Simulation summary

formula  symmetry  system  theory  remark  result  lab value
Mg2NiAl3  P6_3/mmc  -  r2SCAN with the coupling to phonons  -  Sommerfeld coefficient γ in r2SCAN 5.38 mJ/(mol K²)  -
Ca3Ni2Si4  C2/m  -  r²SCAN  -  states at the Fermi level 0.33 per eV per atom  -
ordered Ta0.5Nb2.5Ir  P-4m2  -  r²SCAN  -  states at the Fermi level 0.49 per eV per atom  -
TiVW2  F-43m  -  GGA-PBEsol  -  elastic constant C44 69.23 GPa; Drude plasma energy (mean over directions) 7.503 eV; resistivity times mean free path, ρλ (mean over directions) 4.697 10⁻¹⁶ Ω m²; Poisson's ratio (Hill average) 0.352; longitudinal speed of sound in a polycrystal 5.072 km/s; transverse speed of sound in a polycrystal 2.426 km/s  -
Ag2Cr2PS6  C2/m  -  r²SCAN  -  net moment 0.00 μB per atom  -
FeCo4Ge  C2/m  -  r²SCAN  -  log moment slope with log volume 0.59; hydrostatic bulk modulus 183 GPa  -
La2AgP2O  C2/m  N_O, in the growth limit that most favours this defect  r2SCAN with HSE06 band edges  -  formation energy with Fermi level in mid gap 1.00 eV  -
Na2LiRhH6  P-3m1  +1.6% (0001) biaxial strain, out-of-plane dimension fixed  HSE06+BSE  -  energy of the lowest bright exciton 3.671 eV; refractive index at 589 nm with excitons 2.049  -
GaAlSeS  P3m1  -  r2SCAN+rVV10  -  bulk modulus 33 GPa  -
In5N2As2Sb  R3m  -  HISS  -  volume 23.4 Å³ per atom  -
Ba4BiSbO  I4mm  -  r2SCAN+rVV10  -  electron mass (in the ab plane) 0.19 m_e; electron mass (along c) 0.90 m_e  -
NiAsO2  R-3m  -  r2SCAN+U  -  electrons per atom (filled shells, Ni 3d) 8.2; band centre from the Fermi level (filled shells, Ni 3d) -3.18 eV; electrons per atom (filled shells, As 4s) 1.5; band centre from the Fermi level (filled shells, As 4s) -9.37 eV; electrons per atom (filled shells, As 4p) 2.2; band centre from the Fermi level (filled shells, As 4p) -4.25 eV  -
rutile titanium(IV) oxide  -  V_Ti–F_O center  HSE  sensitive to the host's soft mode; F_O–v_Ti(+2) can rearrange into a lower defect; the host may rearrange around F_O–v_Ti(+2); a lower state of F_O–v_Ti(+2) may be missing; F_O–v_Ti can rearrange into a lower defect  net spin moment (charge +2) 3 μB  -
CeSi (cerium monosilicide)  Pnma  -  GGA-PBEsol  -  calculated band gap 0.00 eV  band gap = 0 eV (FeB type, a metal, no gap)
Sr3YTi2O9  P-3m1  -  r²SCAN  -  states at the Fermi level per eV per atom of its element (Sr 4d) 0.032; states at the Fermi level per eV per atom of its element (Y 4d) 0.007; states at the Fermi level per eV per atom of its element (Ti 3d) 0.003; states at the Fermi level per eV per atom of its element (O 2p) 0.48  -
Ir4ZnGa3  P4/mmm  -  SCAN+rVV10  -  calculated band gap 0.00 eV  -
Ga3Al2BP6  P3m1  -  PET-OMat-S (machine-learned potential)  -  elastic constant C44 45.76 GPa; Poisson's ratio (Hill average) 0.250; Vickers hardness (empirical estimate) 7.687 GPa; longitudinal speed of sound in a polycrystal 6.813 km/s; transverse speed of sound in a polycrystal 3.932 km/s; elastic Debye temperature 484.3 K  -
Nb2MoZn  P4/mmm  uniaxial ε_[110] = -2.25%, ε_⊥ = 0  GGA-PBEsol  -  lowest optical phonon at the zone centre (negative if imaginary) 139.2 cm⁻¹  -
Fm-3m MgO(100) on a P6_3/mmc Li3As(10-11) substrate  -  -  r2SCAN+rVV10 with HSE06 band edges  -  valence offset (film less substrate) -3.32 eV; conduction offset (film less substrate) 2.29 eV  -
Rh4Pt4Sn  I4/mmm  -  r²SCAN  -  nearest neighbours (Rh–Pt) 2.75 Å; nearest neighbours (Rh–Sn) 2.76 Å  -
RbSrTiF6  Imma  -  r2SCAN+U  -  hole mass (along a) 31 m_e  -
PbAuAsO4  P2/c  -  r²SCAN  -  nearest neighbours (As–O) 1.69 Å; nearest neighbours (Au–O) 2.04 Å; nearest neighbours (Pb–O) 2.38 Å  -
Li4NiGeO6  C2  -  r2SCAN+U  -  mean electron mass 3.50 electron masses  -
CuAl2-type Zr2Ni  -  -  HSEsol  from a calculation that gave no moduli  elastic constant C11 172 GPa; elastic constant C12 160 GPa; elastic constant C13 87.0 GPa; elastic constant C33 180 GPa; elastic constant C44 23.6 GPa; elastic constant C66 -2.7 GPa  C11 = 154.77 GPa (single crystal, 293 K), C12 = 134 GPa (CuAl2 (C16) type), C13 = 85.7 GPa (single crystal, 293 K), C33 = 144.8 GPa (single crystal, 293 K), C44 = 24 GPa (CuAl2 (C16) type), C66 = 9.66 GPa (single crystal, 293 K)
ZrMn2Al5  I4/mmm  -  r²SCAN  -  states at the Fermi level 0.32 per eV per atom  -
Ba2ZnSe3  Pnma  -  r²SCAN  -  net moment 0.00 μB per atom  -
ilmenite-type zinc tin trioxide  R-3  O_i  r2SCAN with HSE06 band edges  -  zero phonon line (electron capture at charge +1) 2.13 eV; relaxation energy (electron capture at charge +1) 1.11 eV; mean phonon energy (electron capture at charge +1) 74 meV; lower bound on the Huang Rhys factor (electron capture at charge +1) 15.1; classical barrier to nonradiative capture (electron capture at charge +1) 0.23 eV; emission peak if radiative (electron capture at charge +1) 1.02 eV  -
Pu2Ti2O7  C2/m  -  r2SCAN+U  -  energy above hull 99 meV/atom; density 6.58 g/cm³  -
ordered Sn0.5Ge0.5Te  R3m  Ni_Ge  r2SCAN+rVV10 with HSE06 band edges  -  unpaired electrons (charge 0) 2; unpaired electrons (charge -2) 0.00  -
Y3ScIr4  P4/mmm  -  r²SCAN  -  width of hyperbolic range 0.00 eV; mean interband ε2 from 800 to 2500 nm 48  -
AgBSe2  C2/c  -  r²SCAN  -  mean electron mass 0.47 electron masses  -
Sr5Sn3  I4/mcm  -  HSE06 with spin–orbit coupling  -  undoped Seebeck coefficient (a, 300 K) -23 μV/K; undoped Seebeck coefficient (a, 600 K) -75 μV/K; undoped Seebeck coefficient (a, 900 K) -98 μV/K; undoped Seebeck coefficient (c, 300 K) 15 μV/K  -